r²SCAN predicts that CaNi2Si (#194) has a constant-volume heat capacity at 50 K of 20.4 J/(mol K), a constant-volume heat capacity at 100 K of 54.0 J/(mol K), a constant-volume heat capacity at 200 K of 82.0 J/(mol K), a constant-volume heat capacity at 298 K of 90.8 J/(mol K), a constant-volume heat capacity at 600 K of 97.2 J/(mol K) and a constant-volume heat capacity at 1000 K of 98.8 J/(mol K). r2SCAN+U gives Li2FeSiO4 (Pmn21) a constant-volume heat capacity at 50 K of 12.8 J/(mol K), a constant-volume heat capacity at 100 K of 42.4 J/(mol K), a constant-volume heat capacity at 200 K of 100.0 J/(mol K), a constant-volume heat capacity at 298 K of 136.0 J/(mol K), a constant-volume heat capacity at 600 K of 177.6 J/(mol K) and a constant-volume heat capacity at 1000 K of 191.2 J/(mol K). r²SCAN gives lutetium sesquisulfide (Lu2S3) (#167) a constant-volume heat capacity at 50 K of 36.0 J/(mol K), a constant-volume heat capacity at 100 K of 73.5 J/(mol K), a constant-volume heat capacity at 200 K of 106.0 J/(mol K), a constant-volume heat capacity at 298 K of 115.5 J/(mol K), a constant-volume heat capacity at 600 K of 122.5 J/(mol K) and a constant-volume heat capacity at 1000 K of 124.0 J/(mol K). r2SCAN+rVV10 predicts that BaS2F10 (#15) has a constant-volume heat capacity at 50 K of 73 J/(mol K), a constant-volume heat capacity at 100 K of 136 J/(mol K), a constant-volume heat capacity at 200 K of 217 J/(mol K), a constant-volume heat capacity at 298 K of 260 J/(mol K), a constant-volume heat capacity at 600 K of 304 J/(mol K) and a constant-volume heat capacity at 1000 K of 316 J/(mol K). r2SCAN+rVV10 gives Sr3Y2UP6 (#12) a constant-volume heat capacity at 50 K of 71 J/(mol K), a constant-volume heat capacity at 100 K of 174 J/(mol K), a constant-volume heat capacity at 200 K of 256 J/(mol K), a constant-volume heat capacity at 298 K of 278 J/(mol K), a constant-volume heat capacity at 600 K of 294 J/(mol K) and a constant-volume heat capacity at 1000 K of 298 J/(mol K). r²SCAN gives strontium gallium sulfide (SrGa2S4) (#70) a constant-volume heat capacity at 50 K of 43.4 J/(mol K), a constant-volume heat capacity at 100 K of 93.1 J/(mol K), a constant-volume heat capacity at 200 K of 141.4 J/(mol K), a constant-volume heat capacity at 298 K of 157.5 J/(mol K), a constant-volume heat capacity at 600 K of 170.1 J/(mol K) and a constant-volume heat capacity at 1000 K of 172.9 J/(mol K). r²SCAN gives CaBi2PdO6 (R3) a constant-volume heat capacity at 50 K of 46 J/(mol K), a constant-volume heat capacity at 100 K of 98 J/(mol K), a constant-volume heat capacity at 200 K of 170 J/(mol K), a constant-volume heat capacity at 298 K of 204 J/(mol K), a constant-volume heat capacity at 600 K of 236 J/(mol K) and a constant-volume heat capacity at 1000 K of 244 J/(mol K). r²SCAN predicts that RbTlO2 (#166) has a constant-volume heat capacity at 50 K of 28.8 J/(mol K), a constant-volume heat capacity at 100 K of 54.0 J/(mol K), a constant-volume heat capacity at 200 K of 80.0 J/(mol K), a constant-volume heat capacity at 298 K of 89.6 J/(mol K), a constant-volume heat capacity at 600 K of 96.8 J/(mol K) and a constant-volume heat capacity at 1000 K of 98.8 J/(mol K). r2SCAN+U predicts that MgNiPdF6 (#102) has a constant-volume heat capacity at 50 K of 28.8 J/(mol K), a constant-volume heat capacity at 100 K of 84.6 J/(mol K), a constant-volume heat capacity at 200 K of 158.4 J/(mol K), a constant-volume heat capacity at 298 K of 189.0 J/(mol K), a constant-volume heat capacity at 600 K of 214.2 J/(mol K) and a constant-volume heat capacity at 1000 K of 220.5 J/(mol K). r²SCAN predicts that silver chromium diselenide (AgCrSe2) (#160) has a constant-volume heat capacity at 50 K of 37.2 J/(mol K), a constant-volume heat capacity at 100 K of 67.6 J/(mol K), a constant-volume heat capacity at 200 K of 88.8 J/(mol K), a constant-volume heat capacity at 298 K of 94.8 J/(mol K), a constant-volume heat capacity at 600 K of 98.4 J/(mol K) and a constant-volume heat capacity at 1000 K of 99.2 J/(mol K). r²SCAN gives BaPdF4 (#140) a constant-volume heat capacity at 50 K of 39.6 J/(mol K), a constant-volume heat capacity at 100 K of 78.0 J/(mol K), a constant-volume heat capacity at 200 K of 116.4 J/(mol K), a constant-volume heat capacity at 298 K of 131.4 J/(mol K), a constant-volume heat capacity at 600 K of 144.6 J/(mol K) and a constant-volume heat capacity at 1000 K of 147.6 J/(mol K). r2SCAN+U predicts that ZnMnWO6 (P42nm) has a constant-volume heat capacity at 50 K of 19.8 J/(mol K), a constant-volume heat capacity at 100 K of 60.3 J/(mol K), a constant-volume heat capacity at 200 K of 126.9 J/(mol K), a constant-volume heat capacity at 298 K of 165.6 J/(mol K), a constant-volume heat capacity at 600 K of 206.1 J/(mol K) and a constant-volume heat capacity at 1000 K of 216.9 J/(mol K).